First-principles data

C6H8AgBrN2 (space group P21/c); r2SCAN+rVV10; bandgap pressure coefficient αP: -120 meV/GPa; calculated V(dE_g/dV): 1.82 eV; calculated V(∂Eg^dir/∂V): 1.82 eV; bulk modulus −V(∂P/∂V): 15.2 GPa
LiCaN (space group Pnma); r²SCAN; bandgap pressure coefficient αP: 50.6 meV/GPa; calculated V(dE_g/dV): -3.81 eV; calculated V(∂Eg^dir/∂V): -3.81 eV; bulk modulus −V(∂P/∂V): 75.3 GPa